Calculated properties

## ordered Cu2Se2.5S0.5 [Pmmn, orthorhombic]
r²SCAN results
unit cell volume: 386.0 Å³
number of atoms in the cell: 20

## PtSeS [P-3m1]
vdW-DF-C09 results
unit cell volume (Z = 2): 113.6 Å³

## Zr3ZnN [Cmcm]
r²SCAN results
volume of the conventional unit cell (Z = 4): 342.0 Å³
volume per atom: 17.10 Å³

## In2GaP2As [P3m1, trigonal]
GFN1-xTB (tight binding) results
unit cell volume: 151.4 Å³
number of atoms in the cell: 6
volume per atom: 25.23 Å³